First-principles data

cristobalite-type boron phosphate (I-4)
functional: r²SCAN
orientationally averaged static dielectric constant ε(0): 4.8
mean polar phonon frequency: 134 meV
average phonon energy: 81 meV

Al4Sb3As (P-43m)
functional: r²SCAN
orientationally averaged static dielectric constant ε(0): 11.3
mean polar phonon frequency: 43 meV
average phonon energy: 26 meV

Cd2TeSe (I-42d)
functional: r²SCAN
orientationally averaged static dielectric constant ε(0): 10.3
mean polar phonon frequency: 23 meV
average phonon energy: 14 meV

enargite-type copper thiophosphate
functional: r²SCAN
orientationally averaged static dielectric constant ε(0): 10.0
mean polar phonon frequency: 43 meV
average phonon energy: 28 meV

chalcopyrite zinc tin arsenide
functional: r²SCAN
orientationally averaged static dielectric constant ε(0): 15.7
mean polar phonon frequency: 30 meV
average phonon energy: 20 meV
experimental value: static permittivity 15.6 (300 K)

HfZr3O8 (I-42m)
functional: r²SCAN
orientationally averaged static dielectric constant ε(0): 56.7
mean polar phonon frequency: 66 meV
average phonon energy: 46 meV